Simulation summary

According to r²SCAN, Ti₂PdN (P6₃/mmc, #194) has a mean atomic volume of 12.7 Å3/atom.
According to GGA-PBEsol, PTeS (C2/m) has a mean atomic volume of 23.5 Å3/atom.
At the PET-OMat-S (machine-learned potential) level, WHfZrO₆ (P312, #149) shows a mean atomic volume of 12.5 Å3/atom.
According to r2SCAN+rVV10, C₁₅H₉NO₄S (P-1, #2) has a mean atomic volume of 10.2 Å3/atom.
At the optB88-vdW level, WPd₂Ag (P4/mmm, #123) shows a mean atomic volume of 16.0 Å3/atom.
According to PET-MAD-S 1.6 (machine-learned potential), Zr₃Ga (Pm-3m, #221) has a mean atomic volume of 20.5 Å3/atom.
At the PET-OMat-S (machine-learned potential) level, Cd3HgTe4 (Fmm2) (-0.75% uniaxial strain along [110]) shows a mean atomic volume of 36.4 Å3/atom.
According to GGA-PBEsol, Cd₃HgS₂Se₂ (R3m, #160) (ε_biax = +1% in the (10-10) plane) has a mean atomic volume of 26.8 Å3/atom.